DFT results

TiPtS$_3$Te (P3m1, #156) was studied in r2SCAN+D3(BJ), where its unit cell volume equals 125.9 Å³ and its number of formula units Z equals 1.
gahnite (zinc aluminate) was studied in DFT-PBEsol, where its volume of the unit cell equals 533.9 Å³, its number of atoms in the cell equals 56 and its volume per atom equals 9.534 Å³.
Within PET-OMAD-S+D3(BJ) (machine-learned potential), GeSbSe (Pnna) is found to have a volume of the unit cell (24 atoms) of 638.4 Å³ and a volume per atom of 26.60 Å³.
Within AM05, InGaB$_2$Sb$_4$ (Amm2, #38) is found to have a unit-cell volume of 388.0 Å³ and a number of formula units Z of 2.
Zr2PdSi2 (Immm) was studied in DFT-r2SCAN, where its volume of the unit cell equals 169.9 Å³ and its number of atoms in the cell equals 10.
Ti$_3$Co$_2$Au$_3$ (P-62m, #189) was studied in DFT-PBEsol, where its unit cell volume equals 116.6 Å³ and its number of formula units Z equals 1.
PrPtGa$_2$ (Cmcm, #63) was studied in DFT-r2SCAN, where its cell volume V equals 320.0 Å³ and its number of formula units Z equals 4.
Zr$_3$CuN (Cmcm, #63) was studied in PET-OMAD-S (machine-learned potential), where its conventional cell volume (Z = 4) equals 322.5 Å³.
Ga$_2$NP (R3m, #160) was studied in DFT-PBEsol, where its volume of the conventional unit cell (hexagonal axes) equals 186.5 Å³ and its number of formula units Z equals 3.
Within DFT-r2SCAN, YZnGe (P-6m2) is found to have a unit cell volume of 60.72 Å³ and a number of formula units Z of 1.
Within rMS-RPBEl, LaIr2 (Fd-3m) is found to have a cell volume V of 449.5 Å³ and a number of atoms in the cell of 24.
Within DFT-PBEsol, RhPt$_2$NiAl$_4$ (Cmmm, #65) is found to have a unit cell volume of 213.9 Å³ and a number of atoms in the cell of 16.
Y2LuAlS6 (R3) was studied in DFT-HSE06, where its unit cell volume (hexagonal axes, Z = 3) equals 676.6 Å³.
Within r2SCAN+rVV10, Hf16Ta2CdGa4C12Bi4 (P-3m1) is found to have a unit cell volume of 635.7 Å³ and a number of formula units Z of 1.
Within DFT-HSE06, Mn$_2$FeTaO$_6$ (R3, #146) is found to have a unit cell volume (hexagonal axes, Z = 3) of 333.0 Å³ and a volume per atom of 11.10 Å³.
K$_3$TaS$_4$ (I-43m, #217) was studied in DFT-HSE06, where its unit cell volume (Z = 2) equals 478.4 Å³.
zinc germanium nitride (Ima2, #46) was studied in DFT-r2SCAN, where its volume of the conventional unit cell equals 215.5 Å³ and its number of atoms in the cell equals 16.
CaCu5-type NdPt$_5$ was studied in DFT-r2SCAN, where its unit cell volume (6 atoms) equals 110.5 Å³.
MoCo$_3$Ni$_4$ (I4/mmm, #139) was studied in SevenNet-l3i5 (machine-learned potential), where its unit cell volume equals 181.2 Å³ and its number of formula units Z equals 2.
Within r2SCAN+rVV10, SbSeS5 (P1) is found to have a conventional cell volume (14 atoms) of 396.2 Å³.
Within DFT-r2SCAN, InGaAlAs$_3$ (Cm, #8) is found to have a conventional cell volume of 294.6 Å³ and a number of atoms in the cell of 12.
Within DFT-PBEsol, WTa7 (P2/m) is found to have a unit cell volume of 139.0 Å³, a number of atoms in the cell of 8 and a volume per atom of 17.38 Å³.
Within r2SCAN+SOC, NbTa$_2$VC$_2$ (Pm, #6) is found to have a unit cell volume (6 atoms) of 79.09 Å³.
red bronze KMo3O9 (C2/m) was studied in HSE06+D3, where its unit-cell volume equals 690.0 Å³ and its number of atoms in the cell equals 52.